DFT results

Formula, Symmetry, Method, Result
tetragonal Au2AgNb, No. 123, r2SCAN, modulus of elasticity in shear 42.2 GPa; Young modulus 116 GPa; Poisson ratio 0.37; crystal density 14.2 g/cm^3; bulk modulus B 149 GPa; universal anisotropy index (5G_V/G_R + K_V/K_R − 6) 0.69
SrPo, Fm-3m, r2SCAN+rVV10, modulus of elasticity in shear 21 GPa; Young modulus 51 GPa
orthorhombic Al5CuNiBa, No. 44, r2SCAN, modulus of elasticity in shear 59.5 GPa; Young modulus 141 GPa; Poisson ratio 0.19; crystal density 4.43 g/cm^3; bulk modulus B 74.4 GPa; universal anisotropy index (5G_V/G_R + K_V/K_R − 6) 0.17
tetragonal Al3Mn2, No. 139, r2SCAN, modulus of elasticity in shear 70.5 GPa; Young modulus 174 GPa; Poisson ratio 0.23; crystal density 4.46 g/cm^3; bulk modulus B 108 GPa; universal anisotropy index (5G_V/G_R + K_V/K_R − 6) 0.28